With r2SCAN, we obtain for C1 Cu1 Y1 (space group C2/m, No. 12) an EFG V_zz (C) of -3.72 ×10²¹ V/m² and a η of the EFG at C of 0.20.
Calculations on Ir3 Sc2 Ti1 (space group Cmmm, No. 65) with r2SCAN yield an EFG V_zz (Sc) of -1.19 ×10²¹ V/m², a η of the EFG at Sc of 0.74, a Sc quadrupolar coupling constant C_Q (absolute value) of 6.34 MHz, a position of the highest-frequency peak in the scandium NQR spectrum of 1.28 MHz, an EFG V_zz (Ti) of -1.36 ×10²¹ V/m² and a η of the EFG at Ti of 0.77.
Calculations on Ga1 La4 Pt3 (space group Pmm2, No. 25) with r2SCAN yield an EFG V_zz (Ga) of 3.67 ×10²¹ V/m², a η of the EFG at Ga of 0.80, a Ga quadrupolar coupling constant C_Q (absolute value) of 15.2 MHz and a position of the highest-frequency peak in the gallium NQR spectrum of 8.37 MHz.
With r2SCAN, we obtain for Fe1 Hf1 Rh1 Sc1 (space group P4mm, No. 99) an EFG V_zz (Sc) of -0.78 ×10²¹ V/m², a η of the EFG at Sc of 0.07, a Sc quadrupolar coupling constant C_Q (absolute value) of 4.16 MHz, a position of the highest-frequency peak in the scandium NQR spectrum of 0.892 MHz, an EFG V_zz (Hf) of 0.44 ×10²¹ V/m² and a η of the EFG at Hf of 0.83.
With r2SCAN, we obtain for Na3Mn2InSe6 (space group C2/m) an EFG V_zz (Mn) of -0.10 ×10²¹ V/m², a η of the EFG at Mn of 0.67, a Mn quadrupolar coupling constant C_Q (absolute value) of 0.798 MHz, a position of the highest-frequency peak in the manganese NQR spectrum of 0.223 MHz, an EFG V_zz (In) of 0.91 ×10²¹ V/m² and a η of the EFG at In of 0.13.
With r2SCAN, we obtain for ThCuAsO (space group P4/nmm) an EFG V_zz (O) of 0.57 ×10²¹ V/m², a η of the EFG at O of 0.00, an O quadrupolar coupling constant C_Q (absolute value) of 0.353 MHz and a position of the highest-frequency peak in the oxygen NQR spectrum of 0.106 MHz.
With r2SCAN, we obtain for Al1 La3 Mg2 (space group P-3m1, No. 164) an EFG V_zz (Mg) of 0.08 ×10²¹ V/m², a η of the EFG at Mg of 0.00, a Mg quadrupolar coupling constant C_Q (absolute value) of 0.372 MHz, a position of the highest-frequency peak in the magnesium NQR spectrum of 0.112 MHz, an EFG V_zz (Al) of -0.11 ×10²¹ V/m² and a η of the EFG at Al of 0.00.
Calculations on In2 Pd5 Zn1 (space group Pbam, No. 55) with r2SCAN yield an EFG V_zz (Zn) of 3.73 ×10²¹ V/m², a η of the EFG at Zn of 0.57, a Zn quadrupolar coupling constant C_Q (absolute value) of 11.0 MHz, a position of the highest-frequency peak in the zinc NQR spectrum of 3.12 MHz, an EFG V_zz (In) of 2.17 ×10²¹ V/m² and a η of the EFG at In of 0.15.
Calculations on YCu4Co3O12 (space group Im-3) with r²SCAN+U yield an EFG V_zz (Cu) of -0.63 ×10²¹ V/m², a η of the EFG at Cu of 0.00, a Cu quadrupolar coupling constant C_Q (absolute value) of 3.34 MHz and a position of the highest-frequency peak in the copper NQR spectrum of 1.67 MHz.
With r²SCAN+rVV10, we obtain for Bi1 I1 Mn1 Se2 (space group C2/m, No. 12) an EFG V_zz (Bi) of -28.6 ×10²¹ V/m², a η of the EFG at Bi of 0.14, a Bi quadrupolar coupling constant C_Q (absolute value) of 291 MHz, a position of the highest-frequency peak in the bismuth NQR spectrum of 48.5 MHz, an EFG V_zz (I) of -17.8 ×10²¹ V/m² and a η of the EFG at I of 0.00.
Calculations on As3 La10 Sn3 (space group P-62m, No. 189) with r2SCAN yield an EFG V_zz (Sn) of 6.21 ×10²¹ V/m², a η of the EFG at Sn of 0.06, an EFG V_zz (As) of 4.43 ×10²¹ V/m², a η of the EFG at As of 0.88, an As quadrupolar coupling constant C_Q (absolute value) of 33.3 MHz and a position of the highest-frequency peak in the arsenic NQR spectrum of 18.7 MHz.
With r²SCAN+rVV10, we obtain for Br4 Li1 Na1 Sn1 (space group Imma, No. 74) an EFG V_zz (Na) of 0.31 ×10²¹ V/m², a η of the EFG at Na of 0.43, a Na quadrupolar coupling constant C_Q (absolute value) of 0.788 MHz, a position of the highest-frequency peak in the sodium NQR spectrum of 0.406 MHz, an EFG V_zz (Li) of -0.046 ×10²¹ V/m² and a η of the EFG at Li of 0.78.